r²SCAN+U gives C3Fe2O9 (R3, #146) a bulk modulus B of 58 GPa.

r2SCAN predicts that Ir2Mg3RhSn3 (P-62m, #189) has a bulk modulus B of 118 GPa.

r2SCAN predicts that La2MgSnO6 (P21/c) has a bulk modulus B of 148 GPa.

r2SCAN gives spinel cadmium thioaluminate a bulk modulus B of 88 GPa. In the lab, CdAl2S4 (defect chalcopyrite, I-4) shows a bulk modulus of 44.6 GPa (second-order Birch-Murnaghan fit, high-pressure X-ray diffraction).

r2SCAN predicts that Cu3La7O16SrZn (P1, #1) has a bulk modulus B of 133 GPa.

AM05 gives rock-salt TiC (Fm-3m) a bulk modulus B of 269 GPa. Experimentally, TiC (Fm-3m) has a bulk modulus of 254 GPa.

r²SCAN+rVV10 gives Ba2MgHfS5 (Cmc21) a bulk modulus B of 48 GPa.

r2SCAN gives Fe2HfTa (Fm-3m, #225) a bulk modulus B of 185 GPa.